Simulation summary

LDA run on BaPd2In (space group Pnma) finished: volume of the conventional unit cell (16 atoms) = 364.0 Å³